Calculated properties

Within r2SCAN+rVV10 with HSE06 band edges, a Sb vacancy in rhombohedral SbI3 in #148 (in equilibrium with the phases into which the crystal would decompose) (remark: further charges may be stable) is found to have a formation energy with Fermi level in mid gap of 0.75 eV. In-site As in Pd-In compound Pd3In in #221 (1 in 8) was studied in TM, where its density of states within about 0.4 eV of the Fermi level equals 0.738 states/eV per atom. cubic La2O3(110) deposited on cubic MgAl2O4(110) was studied in r2SCAN+rVV10 with HSE06 band edges, where its valence offset (film less substrate) equals 1.30 eV and its conduction offset (film less substrate) equals -1.06 eV. Cd1 Ge1 In3 N5 in #4 was studied in r²SCAN, where its density equals 6.83 g/cm³, its energy above competing phases equals 8 meV/atom and its cohesive energy equals 3.71 eV/atom.